First-principles data

TiCuB (Cmcm); r²SCAN; ε2^inter(3 eV): 17; ε2^inter(5 eV): 9.3
a-SiO2-Al2O3-MgO (molar ratio 63.3:13:23.7); r2SCAN+rVV10 (remark: a learned potential made the glass); mean Born effective charge (BEC) on aluminum atoms: 2.69 e; mean Born effective charge (BEC) on magnesium atoms: 2.03 e; mean Born effective charge (BEC) on oxygen atoms: -1.67 e; mean Born effective charge (BEC) on silicon atoms: 3.14 e
Zn7MgSe8 (F-43m, no. 216), Zn antisite on the Se site (ZnSe), 16e site (0.63, 0.63, 0.63); r2SCAN with HSE06 band edges; number of unpaired electrons in the +2 charge state: 0.00; number of unpaired electrons in the +1 charge state: 1; number of unpaired electrons in the 0 charge state: 0.00; number of unpaired electrons in the -1 charge state: 1
Al4AuLa (Cmcm, no. 63); r²SCAN; bare intraband plasma frequency ħω_p: 4.05 eV; smallest principal Drude plasma energy ħω_p: 3.79 eV; lowest plasmon energy: 13.93 eV; plasmonic quality factor −ε1/ε2 at 633 nm: 0.15; solar absorptance αs (opaque): 36 %; luminous transmittance T_lum for a 10 nm thin film: 17 %
beta-hafnium nitride iodide; HSE06; theoretical smallest valence-to-conduction band separation at the same k-point: 2.99 eV; theoretical E_gap with SO coupling: 1.32 eV; theoretical direct band gap with SOC: 2.54 eV
CmMo2O7F (P2/c); r²SCAN; Mo-site Vzz: 12.1 ×10²¹ V/m²; ηQ(Mo): 0.54; Mo quadrupolar coupling magnitude: 6.44 MHz; highest zero-field quadrupole resonance frequency of the Mo nuclei: 1.84 MHz; F-site Vzz: 3.22 ×10²¹ V/m²; ηQ(F): 0.01
Ca2Sb2O2Se3 (C2/m, no. 12); r²SCAN (remark: elastically unstable); C44: 13.8 GPa; C55: 38.7 GPa; C66: -13.5 GPa; C15: 4.7 GPa; C25: 9.8 GPa; C35: 9.5 GPa
R3m BaTiO3(11-20) deposited on I-42d CuAlS2(101); r2SCAN+rVV10; work of separation W_sep: 1.40 J/m^2; closest atomic contact across the interface: 1.77 Å; interface dipole (ID): -2.33 eV
Fe3P6O20 (C222_1, no. 20); r2SCAN+U; theoretical band-gap energy: 0.28 eV
CdMnO3 (Pnma); r2SCAN+U; E_f: -1.62 eV/atom
CrTiO3 (P1); r2SCAN+U; Curie-Weiss temperature θCW: -49 K
scandium sesquiselenide (Sc2Se3) (R-3, no. 148), valence-band holes; r2SCAN + SOC (remark: The undoped crystal's own electrons and holes change the coefficient by 10 μV/K or more up to 10¹⁸ per cm³ at 900 K, and the second set's often at heavier doping and lower temperature too. Those values hang on the gap, and on giving electrons and holes the same relaxation time. r2SCAN usually makes a gap too narrow. HSE06 gives these bands a gap of 1.68 eV); thermoelectric power at 300 K and a carrier density of 1e+18 cm⁻³: 405 uV/K; thermoelectric power at 300 K and a carrier density of 1e+19 cm⁻³: 221 uV/K; thermoelectric power at 300 K and a carrier density of 1e+20 cm⁻³: 93 uV/K; thermoelectric power at 300 K and a carrier density of 1e+21 cm⁻³: 32 uV/K
In8SbAs7 (F-43m, no. 216); r2SCAN with spin-orbit coupling; signed inversion gap at the r2SCAN level (positive if normal, negative if inverted): -0.17 eV
SnRh4TiMg2 (P4/mmm, no. 123); r²SCAN; N(EF) with SOC: 0.26 per eV per atom
Zn3MgSe2Te2 (Cmm2, no. 35); r²SCAN (remark: doubtful); extinction coefficient k at 589 nm: 0.192
AuBaO2 (Cmmm, no. 65); SevenNet-0 (machine-learned potential); E_f: -1.43 eV/atom
YKC8O8 (P4/mcc, no. 124); r²SCAN; shear modulus: 32.6 GPa; Young's modulus E: 80.2 GPa; Poisson's ratio: 0.23; density ρ: 2.63 g cm⁻³; bulk modulus of elasticity: 43.9 GPa; universal anisotropic index: 0.81
Pd2LaCaAs2 (P-3m1, no. 164), uniaxial [11-20] strain of +3.6%; HSE12s+SOC; theoretical band-gap energy: 0.00 eV
CdAg2SiTe3Se (Cm, no. 8); r2SCAN+rVV10 and r2SCAN; C46: -0.1 GPa
potassium red bronze (Mo3KO9), r²SCAN-relaxed geometry; G₀W₀@r2SCAN, plus r2SCAN's shift by spin-orbit coupling; theoretical smallest valence-to-conduction band separation at the same k-point: 1.44 eV
BaCu6SeTe6 (P2), I substituting for Te (site 2 of 4), 1 in 12; optB88-vdW; theoretical energy separation between the highest filled and lowest empty states: 0.000 eV
Mg0.125Cd0.875S/Zn0.1875Mg0.8125S0.3125Se0.6875 heterojunction on InP(001); HSE06 + SOC; conduction-band offset (Zn0.1875Mg0.8125S0.3125Se0.6875 minus Mg0.125Cd0.875S): 0.969 eV; valence-band offset (Mg0.125Cd0.875S minus Zn0.1875Mg0.8125S0.3125Se0.6875): 0.046 eV; theoretical bandgap of Mg0.125Cd0.875S: 2.309 eV; theoretical bandgap of Zn0.1875Mg0.8125S0.3125Se0.6875: 3.324 eV
Mn2Fe (Cmcm); r²SCAN; worst-axis ρ0λ: 18.6 ×10⁻¹⁶ Ω m²; degree of transport spin polarisation: 19 %
MgNb2S4 (Pnnm), at 300 K; r²SCAN; median group velocity vg of the heat carriers in the direction of maximum thermal conductivity: 2.8 km s⁻¹; τ_median of heat carriers along the axis of largest κ: 12 ps